According to r2SCAN with HSE06 band edges, H at an interstitial site (H_i) in AlGaO3 (space group R32, rhombohedral) has a (-1/+1) charge transition level above the VBM of 5.12 eV and a (-1/+1) charge transition level below the CBM of 0.91 eV.
At the HSE06 hybrid DFT level, the Hf vacancy (V_Hf) in HfI4 (space group C2/c, monoclinic) shows a (0/+2) charge transition level above the VBM of 0.04 eV, a (0/+2) charge transition level below the CBM of 2.82 eV, a (-1/0) charge transition level above the VBM of 1.36 eV, a (-1/0) charge transition level below the CBM of 1.51 eV, a (-2/-1) charge transition level above the VBM of 1.56 eV and a (-2/-1) charge transition level below the CBM of 1.31 eV.
At the DD-RSH-CAM level, the O vacancy (V_O) in ZnMg5O6 (space group C2/m, monoclinic) (crystallographic position 8j, x/a = 0.25, y/b = 0.17, z/c = 0.25) (remark: further charges may be stable) shows a (+1/+2) charge transition level above the VBM of 3.74 eV, a (+1/+2) charge transition level below the CBM of 3.70 eV, a (0/+1) charge transition level above the VBM of 4.55 eV and a (0/+1) charge transition level below the CBM of 2.88 eV.
At the DD-RSH-CAM level, the O vacancy (V_O) in majindeite (Mo3Mg2O8) (2a (0, 0, 0.08)) (remark: further charges may be stable) shows a (0/+1) charge transition level above the VBM of 1.19 eV and a (0/+1) charge transition level below the CBM of 1.09 eV.
According to HSE06 hybrid DFT, the Si vacancy (V_Si) in Ho2Si4CN6 (space group P2_1/c, monoclinic) (at (0.18, 0.23, 0.66) on a 4e lattice site) (remark: 4f levels left out) has a (+2/+4) charge transition level above the VBM of 0.64 eV, a (+2/+4) charge transition level below the CBM of 3.78 eV, a (-3/+2) charge transition level above the VBM of 2.37 eV, a (-3/+2) charge transition level below the CBM of 2.05 eV, a (-4/-3) charge transition level above the VBM of 2.40 eV and a (-4/-3) charge transition level below the CBM of 2.03 eV.
According to HSE06 hybrid DFT, the La vacancy (V_La) in A-La2O3 (remark: further charges may be stable) has a (+2/+3) charge transition level above the VBM of 0.32 eV, a (+2/+3) charge transition level below the CBM of 4.96 eV, a (+1/+2) charge transition level above the VBM of 0.83 eV, a (+1/+2) charge transition level below the CBM of 4.45 eV, a (-1/+1) charge transition level above the VBM of 1.18 eV and a (-1/+1) charge transition level below the CBM of 4.09 eV.
According to r2SCAN with HSE06 band edges, the Mg vacancy (V_Mg) in ZnCdMg2S4 (space group I-42m, tetragonal) has a (-2/-1) charge transition level above the VBM of 1.92 eV and a (-2/-1) charge transition level below the CBM of 1.54 eV.
At the r2SCAN+rVV10 with HSE06 band edges level, a native Cd interstitial (Cd_i) in ordered Mg0.5Cd0.5Te (space group R3m, rhombohedral) (remark: further charges may be stable) shows a (+1/+2) charge transition level above the VBM of 1.56 eV, a (+1/+2) charge transition level below the CBM of 0.66 eV, a (0/+1) charge transition level above the VBM of 1.73 eV and a (0/+1) charge transition level below the CBM of 0.49 eV.